Computed values

Formula, Symmetry, System, Method, Remark, Top optical phonon [cm⁻¹]
LaHfSbO6, P312, -, r2SCAN meta-GGA, without LO-TO splitting, 660
MnFe2Ni, R-3m, -, DFT (PBEsol), doubtful; without LO-TO splitting, 272
C8H10ClNO, P-1, -, rVV10, without LO-TO splitting, 3143
RuCuBi2O6, R3, under an applied pressure of 4 GPa, PET-OMat-S (machine-learned potential), not the ground state; without LO-TO splitting, 582